Simulation summary

Fr2SiCl6 in Fm-3m by r²SCAN+rVV10 shifted to the HSE06 gap → E_onset (direct absorption, α = 10/μm) 7.94 eV, α_direct at λ = 589 nm 0.00 per μm, ideal solar cell efficiency for a 0.5 μm thick absorber with direct absorption only 0.0 %
CaCeReH6 in F-43m by r²SCAN shifted to the HSE06 gap → E_onset (direct absorption, α = 10/μm) 2.90 eV, α_direct at λ = 589 nm 0.00 per μm, ideal solar cell efficiency for a 0.5 μm thick absorber with direct absorption only 3.4 %
CsCl-type KI by r²SCAN shifted to the HSE06 gap with spin–orbit coupling → E_onset (direct absorption, α = 10/μm) 5.50 eV, α_direct at λ = 589 nm 0.00 per μm, ideal solar cell efficiency for a 0.5 μm thick absorber with direct absorption only 0.0 %
HgZrF6 in Fm-3m by r²SCAN shifted to the HSE06 gap → E_onset (direct absorption, α = 10/μm) 6.59 eV, α_direct at λ = 589 nm 0.00 per μm, ideal solar cell efficiency for a 0.5 μm thick absorber with direct absorption only 0.0 %
Rb2PbMgF6 in Fm-3m by r²SCAN shifted to the HSE06 gap → E_onset (direct absorption, α = 10/μm) 6.77 eV, α_direct at λ = 589 nm 0.00 per μm, ideal solar cell efficiency for a 0.5 μm thick absorber with direct absorption only 0.0 %
Sr2Bi2O2Te3 in C2/m by r²SCAN shifted to the HSE06 gap with spin–orbit coupling → E_onset (direct absorption, α = 10/μm) 1.40 eV, ideal solar cell efficiency for a 0.5 μm thick absorber with direct absorption only 27.3 %
FrCaH3 in Pm-3m by r²SCAN shifted to the HSE06 gap → E_onset (direct absorption, α = 10/μm) 4.48 eV, α_direct at λ = 589 nm 0.00 per μm, ideal solar cell efficiency for a 0.5 μm thick absorber with direct absorption only 0.0 %
K3Co(NO2)6 in Fm-3 by r²SCAN+U shifted to the HSE06 gap → E_onset (direct absorption, α = 10/μm) 4.66 eV, α_direct at λ = 589 nm 0.00 per μm, ideal solar cell efficiency for a 0.5 μm thick absorber with direct absorption only 0.0 %
MnIn(BF4)2 in P-3m1 by r²SCAN+U shifted to the HSE06 gap → E_onset (direct absorption, α = 10/μm) 1.55 eV, ideal solar cell efficiency for a 0.5 μm thick absorber with direct absorption only 11.3 %
Na6SrI8 in Fm-3m by r²SCAN shifted to the HSE06 gap with spin–orbit coupling → E_onset (direct absorption, α = 10/μm) 5.38 eV, α_direct at λ = 589 nm 0.00 per μm, ideal solar cell efficiency for a 0.5 μm thick absorber with direct absorption only 0.0 %
Fr2LiLuCl6 in Fm-3m by r²SCAN+rVV10 shifted to the HSE06 gap → E_onset (direct absorption, α = 10/μm) 7.01 eV, α_direct at λ = 589 nm 0.00 per μm, ideal solar cell efficiency for a 0.5 μm thick absorber with direct absorption only 0.0 %
NaLi3Ni4F12 in Im-3 by r²SCAN+U shifted to the HSE06 gap → E_onset (direct absorption, α = 10/μm) 6.65 eV, α_direct at λ = 589 nm 0.00 per μm, ideal solar cell efficiency for a 0.5 μm thick absorber with direct absorption only 0.0 %
Sr4VMoO8 in C2/m by r²SCAN+U shifted to the HSE06 gap → E_onset (direct absorption, α = 10/μm) 1.83 eV
Sr2YNbO6 in Pn-3 by r²SCAN shifted to the HSE06 gap → E_onset (direct absorption, α = 10/μm) 5.19 eV, α_direct at λ = 589 nm 0.00 per μm, ideal solar cell efficiency for a 0.5 μm thick absorber with direct absorption only 0.0 %
Lu3Ga5O12 garnet by r²SCAN shifted to the HSE06 gap → E_onset (direct absorption, α = 10/μm) 6.07 eV, α_direct at λ = 589 nm 0.00 per μm, ideal solar cell efficiency for a 0.5 μm thick absorber with direct absorption only 0.0 %
KTaF6 in Fm-3m by r²SCAN shifted to the HSE06 gap → E_onset (direct absorption, α = 10/μm) 9.27 eV, α_direct at λ = 589 nm 0.00 per μm, ideal solar cell efficiency for a 0.5 μm thick absorber with direct absorption only 0.0 %